DFT results

r2SCAN meta-GGA run on orthorhombic CsNO3 (space group Pmmn) finished: enthalpy of formation = -1.1 eV/atom; vs observed: CsNO3 (II, P31): formation enthalpy = -494.2 kJ/mol (298 K)
r²SCAN+rVV10 with HSE06 band edges run on cinnabar-type HgSe, La_Hg, growth conditions giving the lowest defect formation energy (remark: further charges may be stable) finished: formation energy for EF in the middle of the band gap = 0.91 eV
r²SCAN+U and HSE06 run on fresnoite-type VBa2Si2O8 finished: maximum thickness-shear electromechanical coupling coefficient k² = 13.2 %, largest effective transverse piezoelectric coefficient of a clamped film = 0.54 C m⁻², (e31,f²/ε)_max = 3.0 GPa
r2SCAN meta-GGA run on Ni2Cu3Au4 (space group C2/m) finished: enthalpy of formation = 0.0 eV/atom
DFT (PBEsol) run on rhombohedral NiCo3 (space group R-3m), under biaxial strain of -3% in the (0001) plane finished: lattice parameter along the a axis = 2.374 Å, c-axis length = 24.46 Å, ρ = 9.831 g/cm3, average nearest-neighbor distance = 2.374 Å, min. Co–1NN distance = 2.374 Å, largest Co–ligand distance in the first coordination shell = 2.464 Å
r²SCAN with HSE06 band edges run on monoclinic Y4C7 (space group P21/c), P_C, 4e position (0.21, 0.12, 0.95), grown under conditions most conducive to this defect finished: formation energy for EF in the middle of the band gap = 0.01 eV
SOGGA run on cuprite Cu2O, strained +3% in shear between [110] and [001] finished: lowest optical phonon frequency at Γ (imaginary shown as negative) = 61.26 cm^-1
r2SCAN meta-GGA run on orthorhombic ScY2SbO7 (space group Imma) finished: 5p-projected electron count per Sb site in the occupied bands = 1.0, mean energy of the filled antimony 5p states measured from the valence band edge = -4.94 eV, 2p-projected electron count per O site in the occupied bands = 5.0, mean energy of the filled oxygen 2p states measured from the valence band edge = -2.44 eV
r²SCAN+rVV10 run on Rb3Nd2PmS6 (space group C2/m) (remark: 4f levels left out) finished: computed band gap = 2.5 eV
r²SCAN+SOC run on tetragonal RhLaMgSi2 (space group I-4m2) finished: density of electronic states g(E) within roughly 0.4 eV on either side of the Fermi level = 0.462 states/eV per atom
r2SCAN meta-GGA run on SrCaGaGeN (space group P21/m) finished: Bader volume averaged over Sr sites = 20.1 Å³, Bader volume averaged over Ca sites = 13.8 Å³, Bader volume averaged over Ga sites = 19.1 Å³, Bader volume averaged over Ge sites = 36.7 Å³, Bader volume averaged over N sites = 19.2 Å³
r2SCAN meta-GGA run on monoclinic CsCO2N6 (space group P21/c) finished: band gap pressure coefficient = -23.2 meV/GPa, computed band-gap deformation potential dE_g/d ln V = 0.28 eV, computed logarithmic volume derivative of the minimum direct bandgap = 0.16 eV, inverse volume compressibility = 12.2 GPa